First-principles data

Task: estimate the hybrid DFT (HSE06) result for Al2Ga2PAs3 (P3m1) (ε_[0001] = +2%, uniaxial).
Answer: calculated minimum vertical band gap 1.816 eV, m_h* (harmonic average over directions) 0.225 m_e, strain-induced change in total energy 4.205 meV/atom and uniaxial stress (+ tensile, − compressive) 3.005 GPa

Q: What does r²SCAN+rVV10 give for SrAs2O4 (C2)?
A: The effective mass of electrons in the layer plane is 1.1 m_e, the electron effective mass m_n* (density of states) is 2.6 m_e, the conduction-band effective DOS at 300 K is 1e+20 per cm³, the energy separation to the next conduction band is 0.08 eV, the m_h* is 2.9 m_e and the effective mass of holes within the layers is 3.8 m_e.

Task: estimate the HSE06 with spin–orbit coupling result for the MgZnO (37.5% Mg)/CdZnO (6.25% Cd) heterojunction, coherently strained to (0001)-oriented ZnO (remark: this method failed a lab check: barrier for holes).
Answer: valence band offset (Mg0.375Zn0.625O relative to Cd0.0625Zn0.9375O) -0.386 eV

Task: estimate the hybrid DFT (HSE06) result for molybdenum substitution for cobalt at the CoSi2(110)/Si(110) interface (at a coverage of 1.59 × 10¹⁴ atoms cm⁻²) (remark: another sort of site lies lower; an idealized interface; the same calculation in r2SCAN failed its lab check).
Answer: barrier height for electrons (Φ_B,n) 0.39 eV and valence-band Schottky barrier 0.76 eV

Task: estimate the hybrid DFT (HSE06) result for Bi2MgO4 (P42/mbc).
Answer: calculated E_g (direct) 3.31 eV

Q: What does hybrid DFT (HSE06) give for Ge2MoO6 (1 0 0) (C2/c) (a half-occupied layer of O termination above Ge, a half-occupied layer of O and O, from the bulk band edges)?
A: The surface electron affinity is 5.14 eV.

Task: estimate the DD-RSH-CAM with spin-orbit coupling result for AgGe2Br5 (C2/m).
Answer: calculated E_gap 3.01 eV

Task: estimate the DFT (r2SCAN) result for ruthenium-99 Mössbauer spectra of RuMnNbTa (P4mm).
Answer: Ru isomer shift δ (vs. Ru metal) 0.01 mm/s, Mössbauer quadrupole coupling of ruthenium 0.05 mm/s, EFG V_zz (Ru) 0.58 ×10²¹ V/m² and Ru quadrupolar asymmetry parameter η_Q 0.00

Q: What does DFT (r2SCAN) give for CoTi2Zr (Pnma)?
A: The Re(ε) at 633 nm is 6.9 and the optical dielectric constant (imaginary part, 633 nm) is 29.

Task: estimate the DFT-PBEsol result for CdNi4Lu (F-43m).
Answer: mean density of states in a window of roughly ±0.4 eV centred on E_F 0.859 states/eV per atom

Task: estimate the DFT (r2SCAN) result for AgF3 (P6_122).
Answer: calculated E_gap 0.68 eV

Task: estimate the DFT (r2SCAN) result for CuBiLiO3 (P-1).
Answer: E(VB) − E(VB−1) in the spin channel of the valence-band maximum 0.18 eV

Q: What does PET-MAD-S 1.6 (machine-learned potential) give for Cd2Zn2SeTe3 (Cm)?
A: The E_f is -0.62 eV per atom.

Q: What does DFT (r2SCAN) give for Ti2S (Pnnm)?
A: The F_vib(50 K) is 49 meV/atom, the F_vib(100 K) is 48 meV/atom, the F_vib(200 K) is 39 meV/atom, the F_vib(298 K) is 20 meV/atom, the F_vib(600 K) is -76 meV/atom and the F_vib(1000 K) is -263 meV/atom.

Task: estimate the DFT-PBEsol result for Lu2SrS2H4 (I4/mmm) (ε_[100] = -0.5%, uniaxial).
Answer: lowest ω_opt(Γ) (< 0 if imaginary) 71.35 1/cm

Task: estimate the r²SCAN+rVV10 result for Pt(100) deposited on ScF3(100) (remark: this method failed a lab check: work of separation).
Answer: interface separation energy 0.434 J m-2